With r2SCAN+rVV10, we obtain for amorphous Zn61In33W6 oxide (remark: a learned potential made the glass) a vibrational entropy at 300 K of 2.78 k_B per atom and a zero-point energy of 59.7 meV/atom.
Calculations on tetragonal Fe4 Mn1 [I4/m, #87] with r2SCAN meta-GGA yield an energy above hull of 84 meV/atom, a cohesive energy of 4.29 eV/atom, a states at Fermi level of 0.76 per eV per atom, an unenhanced Sommerfeld coefficient of 9.00 mJ/(mol K²) and a density of 7.47 g/cm³.